Crystal, Symmetry, System, Theory, Lowest optical phonon at the zone centre (negative if imaginary) [cm⁻¹]
tetragonal Hg2AgBSe4, "I-4, tetragonal", biaxially strained by +1.6% in the (001) plane, r2SCAN meta-GGA, 13.99